[r2SCAN+rVV10] CdCl5Cs2K in No. 25: volume of the conventional unit cell = 306.2 Å³, number of atoms in the cell = 9
[DFT-r2SCAN] AlB6O18ScSr6 in No. 148: volume of the conventional unit cell (hexagonal axes, 96 atoms) = 1130 Å³, volume per atom = 11.77 Å³
[DFT-PBEsol] GaLi2 in No. 63: unit-cell volume (Z = 4) = 179.5 Å³, volume per atom = 14.96 Å³
[DFT-PBEsol] SrCaN in P2/m: volume of the unit cell = 155.8 Å³, number of formula units Z = 2
[r2SCAN+rVV10] BiNa3 in No. 225: unit cell volume (Z = 4) = 432.8 Å³
[DFT-PBEsol] HfSn in No. 198: unit cell volume = 175.3 Å³, number of formula units Z = 4, volume per atom = 21.91 Å³
[r2SCAN-L] Nb3ScZr2 in No. 189: unit cell volume (6 atoms) = 124.2 Å³
[DFT-r2SCAN] InPtZnZr in No. 216: conventional cell volume (Z = 4) = 286.2 Å³, volume per atom = 17.89 Å³
[DFT-PBEsol] Au3Cu in I4/mmm: unit-cell volume (8 atoms) = 125.7 Å³
[PET-OMAD-S (machine-learned potential)] MgN4Si2Sn in No. 8: cell volume (16 atoms) = 191.6 Å³
[DFT-HSE06] calcite BLuO3: unit cell volume (hexagonal axes, Z = 6) = 343.3 Å³
[PET-OMat-S (machine-learned potential)] Ba2N2Br in C2/c: unit cell volume (Z = 4) = 520.1 Å³, volume per atom = 26.01 Å³
[OFR2] AgIrSc2 in No. 123: volume of the conventional unit cell = 71.71 Å³, number of atoms in the cell = 4
[DFT-r2SCAN] BeNNa in No. 62: volume of the conventional unit cell = 126.7 Å³, number of atoms in the cell = 12, volume per atom = 10.56 Å³
[PET-OMAD-S (machine-learned potential)] CsLi2TeBr in I4mm: volume of the unit cell = 298.1 Å³, number of atoms in the cell = 10
[DFT-PBE] Ge3SiSn4 in No. 8: unit-cell volume = 476.8 Å³, number of formula units Z = 2
[r2SCAN+D3(BJ)] CaHfLi2Se5Sr in No. 8: unit cell volume (Z = 2) = 460.4 Å³
[DFT-r2SCAN] Al6GaZn in No. 225: unit-cell volume = 506.9 Å³, number of atoms in the cell = 32
[r2SCAN+U] perovskite CrO3Tb: unit cell volume (20 atoms) = 220.2 Å³
[PET-OMAD-S (machine-learned potential)] B6NbV2 in No. 166: unit cell volume (hexagonal axes) = 221.7 Å³, number of atoms in the cell = 27, volume per atom = 8.210 Å³
[DFT-r2SCAN] AgMg2Pd in No. 123: cell volume V (Z = 1) = 67.52 Å³
[DFT-PBEsol] MnNb4S8 in No. 194 (remark: not the ground state): volume of the conventional unit cell = 444.6 Å³, number of atoms in the cell = 26
[OFR2] Hf4MnRu7Ta4 in No. 215: volume of the unit cell (Z = 1) = 253.0 Å³
[r2SCAN+rVV10] Ba3ClInS4 in No. 140: unit cell volume = 1003 Å³, number of formula units Z = 4